r2SCAN meta-GGA predicts that a random alloy of InN0.977Sb0.023 (P63mc) has an average nearest-neighbor distance d(In–N) of 2.17 angstrom and an average nearest-neighbor distance d(In–Sb) of 2.64 angstrom.

r²SCAN+U predicts that a chemically disordered alloy of FeₓAl₁₋ₓBO₃ (x = 0.5) (#167) has an average nearest-neighbor distance d(Fe–O) of 2.03 angstrom and an average nearest-neighbor distance d(Al–O) of 1.94 angstrom.